First-principles data

Formula & Symmetry & Method & Elastic constant (C44) [GPa] & Elastic constant (C55) [GPa] & Elastic constant (C66) [GPa] & Elastic constant (C15) [GPa] & Elastic constant (C25) [GPa] & Elastic constant (C35) [GPa] \\
\hline
RbAg(NO3)2 & #14 & r²SCAN & 11.1 & 10.1 & 12.7 & 5.8 & 4.2 & 4.4 \\